When rhombohedral P₂Br₃Cl₄ (space group R3, No. 146) is calculated with r2SCAN+D4, the unit cell volume (hexagonal axes, 54 atoms) is 1686 Å³ and the volume per atom is 31.23 Å³. When hexagonal W₃NbCN₃ (space group P6̄m2, No. 187) is calculated with DFT (PBEsol), the cell volume is 81.85 Å³ and the number of atoms in the cell is 8. When MoO3-II (space group P21/m) is calculated with rev-vdW-DF2, the unit cell volume (8 atoms) is 102.1 Å³. When Fe3Ga2Si4 (space group Cmcm) is calculated with DFT (PBEsol), the conventional cell volume (36 atoms) is 439.8 Å³. When orthorhombic MoRe₂O₉ (space group Cmmm, No. 65) is calculated with DFT (PBE), the cell volume V is 361.8 Å³ and the number of formula units Z is 2. When monoclinic Ag₂SiTe₃ (space group Cm, No. 8) is calculated with r2SCAN meta-GGA, the unit cell volume (Z = 2) is 365.5 Å³. When Cd4HgTe5 (space group Cm) is calculated with MACE-MPA-0+D3(BJ) (machine-learned potential), the unit cell volume is 702.9 Å³ and the number of formula units Z is 2. We ran r2SCAN meta-GGA on filled skutterudite Os₄LaAs₁₂ and found that its cell volume V (Z = 2) is 631.3 Å³ and its volume per atom is 18.57 Å³. We ran PET-OMAD-S (machine-learned potential) on Ti4WGe3 (space group I4/mcm) and found that its cell volume V (Z = 4) is 490.7 Å³. When hexagonal perovskite Ta₄Ba₅O₁₅ is calculated with PBE+D3, the volume of the unit cell (Z = 1) is 345.4 Å³ and the volume per atom is 14.39 Å³. We ran r2SCAN meta-GGA on InGa5PSb5 (space group P3m1) and found that its volume of the unit cell (Z = 1) is 341.1 Å³ and its volume per atom is 28.43 Å³. We ran r2SCAN+rVV10 on monoclinic C₈H₆N₄O₂ (space group P2₁/c, No. 14) and found that its unit cell volume is 756.0 Å³ and its number of atoms in the cell is 80.